Simulation summary

Task: estimate the DFT (r2SCAN) result for Na2Fe(SO4)2 (space group P-1).
Answer: unit cell volume (Z = 2) 345.8 Å³

Task: estimate the DFT (r2SCAN) result for Nd5As4O12Cl3 (space group P2/c).
Answer: unit cell volume (Z = 2) 785.8 Å³

Q: What does DFT (r2SCAN) give for MnHgS2 (space group R-3m)?
A: The unit cell volume (hexagonal axes, 12 atoms) is 265.4 Å³.

Q: What does DFT (r2SCAN) give for W3Mo (space group R-3m)?
A: The unit cell volume (hexagonal axes) is 190.9 Å³, the number of formula units Z is 3 and the volume per atom is 15.91 Å³.

Q: What does EAM (force field) give for Ag4Pt7 (space group C2/m)?
A: The unit cell volume (22 atoms) is 336.4 Å³ and the volume per atom is 15.29 Å³.

Task: estimate the r2SCAN+rVV10+SOC result for Bi3Ga3Cd3SeS2 (space group Cm).
Answer: unit cell volume (Z = 2) 691.4 Å³

Task: estimate the hybrid DFT (HSE06) result for PbPt3Sb2 (space group Cmcm).
Answer: unit cell volume (Z = 4) 504.1 Å³

Task: estimate the PET-MAD-S 1.6 (machine-learned potential) result for NbTaAs2 (space group Pc).
Answer: unit cell volume 139.8 Å³ and number of formula units Z 2

Task: estimate the DFT (r2SCAN) result for Pt3SrSi (space group P4mm).
Answer: unit cell volume (Z = 1) 93.75 Å³ and volume per atom 18.75 Å³

Task: estimate the DFT (PBEsol) result for Al2Ni4Si5Ge (space group P1).
Answer: unit cell volume (12 atoms) 156.9 Å³ and volume per atom 13.08 Å³

Q: What does r2SCANh give for NaVSi2O6 (space group C2/c)?
A: The unit cell volume (40 atoms) is 424.0 Å³ and the volume per atom is 10.60 Å³.

Q: What does DFT (r2SCAN) give for ThCr2Si2-type BaRh2As2 (space group I4/mmm)?
A: The unit cell volume is 214.1 Å³ and the number of atoms in the cell is 10.

Q: What does r2SCAN+rVV10 give for C12H10Mn2N4O10 (space group P21/c)?
A: The unit cell volume (Z = 2) is 759.2 Å³.

Task: estimate the hybrid DFT (HSE06) result for Cd3MgO4 (space group P-4m2).
Answer: unit cell volume 121.8 Å³ and number of formula units Z 1

Task: estimate the DFT (r2SCAN) result for Ni3IrGe2Si2 (space group Pm).
Answer: unit cell volume (8 atoms) 106.1 Å³

Q: What does PBE+D3(BJ) give for Zr3Se4Te2 (space group P-3m1) (remark: doubtful)?
A: The unit cell volume (Z = 1) is 228.3 Å³.

Task: estimate the DFT (PBEsol) result for NaTlIn2C2 (space group P-6m2).
Answer: unit cell volume 118.6 Å³ and number of formula units Z 1

Q: What does DFT (PBEsol) give for Ni3Mn (space group P-6m2)?
A: The unit cell volume is 41.36 Å³ and the number of formula units Z is 1.

Task: estimate the DFT (r2SCAN) result for cotunnite-type SnCl2 (space group Pnma).
Answer: unit cell volume (Z = 4) 332.2 Å³

Task: estimate the PET-MAD-S 1.6 (machine-learned potential) result for AlGa2InN2Sb2 (space group Pm).
Answer: unit cell volume 158.4 Å³, number of atoms in the cell 8 and volume per atom 19.80 Å³

Q: What does PET-OMat-S (machine-learned potential) give for FeRhCaGe2 (space group I-4m2)?
A: The unit cell volume is 174.9 Å³ and the number of formula units Z is 2.

Task: estimate the HSE12s result for Cu7Ni5 (space group Cmmm) (remark: doubtful).
Answer: unit cell volume (24 atoms) 295.4 Å³

Task: estimate the MS1 result for Ta3NbRh12 (space group Im-3m).
Answer: unit cell volume 457.6 Å³ and number of atoms in the cell 32

Task: estimate the DFT (r2SCAN) result for AlBeRe3Si4 (space group Cm).
Answer: unit cell volume (18 atoms) 228.1 Å³

Q: What does MACE-MPA-0 (machine-learned potential) give for NbTaLi2Se6 (space group R3)?
A: The unit cell volume (hexagonal axes) is 680.0 Å³ and the number of atoms in the cell is 30.

Task: estimate the rev-vdW-DF2 result for Si3H (space group P-3m1).
Answer: unit cell volume (8 atoms) 145.4 Å³

Q: What does SevenNet-l3i5 (machine-learned potential) give for MgAu2CoC (space group P4/mmm)?
A: The unit cell volume is 71.43 Å³ and the number of atoms in the cell is 5.

Q: What does hybrid DFT (HSE06) give for Au?
A: The unit cell volume is 70.24 Å³, the number of atoms in the cell is 4 and the volume per atom is 17.56 Å³.

Q: What does PET-OMat-S (machine-learned potential) give for MgIrNiGa (space group I-4m2)?
A: The unit cell volume (8 atoms) is 110.6 Å³.

Q: What does DFT (r2SCAN) give for RhRbS2 (space group R3m)?
A: The unit cell volume (hexagonal axes, 12 atoms) is 254.3 Å³.

Task: estimate the r2SCAN+rVV10 result for HfCrO5 (space group C2/m).
Answer: unit cell volume (Z = 4) 350.3 Å³

Task: estimate the DFT (PBEsol) result for SiGe (space group P3m1).
Answer: unit cell volume (10 atoms) 212.3 Å³